{"formula": "monoclinic YInNb2O8", "sg": "No. 3", "xc": "LDA", "remark": "doubtful: it includes the strain energy of another functional's geometry", "InNbO4–YNbO4 mixing energy (P2/c endmembers as reference) [meV/atom]": 26.64}